DFT results

When AlAu₂Sr (R3̄m, #166) is calculated with LDA, the unit cell volume (hexagonal axes, 12 atoms) is 270.8 Å³.

When AgAuS₃Te (P2₁/m, #11) is calculated with r2SCAN, the unit cell volume (12 atoms) is 280.1 Å³.

We ran r2SCAN on RhSn₈Y₄ (Pmm2, #25) and found that its volume of the unit cell is 330.7 Å³ and its number of atoms in the cell is 13.

We ran HSE06 on InN₅Sc₂Y₂ (C2, #5) and found that its cell volume V is 514.2 Å³ and its number of atoms in the cell is 40.